Task: estimate the r2SCAN+rVV10 result for CeLiBrCl<sub>4</sub> (C2/m, No. 12).
Answer: hole mass along an axis tilted 26° from [10−1] 1.8 m₀, effective mass of holes in the [101] direction 7.1 m₀ and hole effective mass along b 20 m₀